First-principles data

HSEsol run on TiSiC2 (space group P3m1, no. 156), arsenic dopant on a carbon site (site 4 of 6), on 1 of 18 sublattice sites finished: calculated maximum gap around the Fermi energy = 1.021 eV, calculated gap between the highest occupied and lowest unoccupied levels = 0.000 eV
r²SCAN run on YbPdSn2 (space group Cmcm, no. 63) finished: formation energy = -0.70 eV/atom
r²SCAN+U run on Bi7Ni2Fe3O18 (space group P3, no. 143) finished: theoretical density = 8.71 g/cc, energy relative to the most stable decomposition products = 48 meV atom⁻¹
r²SCAN run on Pt5PbGe (space group P4/nmm) finished: theoretical density = 17.56 g/cc, energy relative to the most stable decomposition products = 70 meV atom⁻¹, cohesive energy per atom = 5.22 eV/atom, total density of states (TDOS) at E_F = 0.50 per eV per atom
HSE06 run on TlCu3Se2 (space group C2/m, no. 12) finished: calculated bandgap energy = 0.76 eV
r²SCAN+rVV10 run on Sc2GeF8 (space group Pm, no. 6) finished: shear modulus G = 30 GPa, Young's modulus E = 77 GPa
r²SCAN run on barium perchlorate (space group Fddd, no. 70) finished: formation energy = -0.74 eV/atom [lab value: Ba(ClO4)2 (phase not stated): formation enthalpy -807 kJ/mol (single crystal)]
HSE06 run on NaDyTi2O6 (space group Pmc2_1, no. 26) (remark: 4f levels left out) finished: calculated bandgap energy = 4.52 eV
PBEsol run on TaB (space group Pnma) finished: theoretical density = 14.32 g/cc, total density of states (TDOS) at E_F = 0.19 per eV per atom [lab value: TaB (orthorhombic, Cmcm): density 14.19 g/cm³ (theoretical density from lattice)]
r²SCAN run on hafnium titanate (space group Cmm2, no. 35) finished: hydrostatic piezoelectric coefficient d_h = 12.4 pC/N, minimum principal piezoelectric strain coefficient for a field along the polar axis = -6.1 pC/N, maximum shear piezoelectric coefficient = 15.8 pC/N, maximum thickness-shear electromechanical coupling coefficient k² = 7.0 %
PBEsol run on hexagonal diamond Si (space group P63/mmc) finished: lowest Γ-point phonon frequency excluding acoustic modes (imaginary reported as negative) = 93.43 cm⁻¹, average κ_L at 300 K = 95.82 W/(m K), phonon thermal conductivity perpendicular to the c-axis at 300 K = 101.4 W/(m K), κ_L along the c axis at 300 K = 84.66 W/(m K), κ_l,avg (300 K, no isotope scattering) = 100.3 W/(m K) [lab value: Si (diamond, Fd-3m): thermal conductivity 1.5 W/(cm K), thermal conductivity 148 W/(m K)]
r²SCAN run on W2CoB2 (space group Immm, no. 71) finished: calculated bandgap energy = 0.00 eV
r²SCAN run on Ru2CuAl (space group Fm-3m) finished: formation energy = -0.10 eV/atom
r²SCAN run on Cs4UO5 (space group I4), temperature: 300 finished: phonon thermal conductivity κ_ph in the direction where it is highest, from the Boltzmann equation with r2SCAN at 300 K = 1.23 W/(m K), r2SCAN BTE phonon thermal conductivity κ_ph in the direction of poorest heat conduction at 300 K = 1.19 W/(m K), ratio of largest to smallest principal lattice thermal conductivity at 300 K from the phonon Boltzmann equation at the r²SCAN level = 1.03, directionally averaged lattice thermal conductivity κ_l at 300 K for a monoisotopic composition (Peierls–Boltzmann equation, r2SCAN) = 1.21 W/(m K), r2SCAN average phonon linewidth-to-frequency ratio at 300 K = 4.9 %, off-diagonal share of κ_lat at 300 K with the r2SCAN meta-GGA = 10 %
r²SCAN run on Cd3(BO3)As (space group R3c, no. 161) finished: theoretical density = 6.36 g/cc, energy relative to the most stable decomposition products = 65 meV atom⁻¹, cohesive energy per atom = 3.91 eV/atom
PBE run on Sr2ZrTiO6 (space group I4/m), (100) surface, 5.7 Å film finished: calculated E_g (direct) = 3.568 eV